Calculated properties

compound  space group  functional  energy relative to the P63mc structure [meV/atom]
carborundum  P6<sub>3</sub>/mmc, No. 194  non-SCC DFTB (tight binding)  1115